Simulation summary

Calculations on NaSn₂Sb₂ in R3̄m with r2SCAN+rVV10 yield a calculated Eg^SOC of 0.00 eV.